Simulation summary

CuCr(PO4)2 (space group P21/m)
functional: HSE06
sizes of the largest moments within atomic spheres (Cr): 2.30 μB
sizes of the largest moments within atomic spheres (Cu): 1.06 μB
sizes of the largest moments within atomic spheres (O): 0.12 μB

Sr8Mn3RuO16 (space group I4/mmm)
functional: HSE06
sizes of the largest moments within atomic spheres (Mn): 3.13 μB
sizes of the largest moments within atomic spheres (Ru): 1.61 μB
sizes of the largest moments within atomic spheres (O): 0.14 μB

triclinic Cl8 Pb1 Rb2 Rh1 (space group P-1, no. 2)
functional: HSE06
sizes of the largest moments within atomic spheres (Cl): 0.18 μB
sizes of the largest moments within atomic spheres (Pb): 0.15 μB

triclinic Al1 F6 Pd1 (space group P-1, no. 2)
functional: HSE06
sizes of the largest moments within atomic spheres (Pd): 0.65 μB